{"formula": "LaPdGeSi", "sg": "Cmcm", "xc": "r2SCAN meta-GGA", "E above hull [meV atom⁻¹]": 0.0, "atomization energy per atom [eV atom⁻¹]": 5.06, "D(E_F) [per eV per atom]": 0.37, "unrenormalized Sommerfeld coefficient γ_0 [mJ/(mol K²)]": 3.52, "mass density [g/cm^3]": 7.06}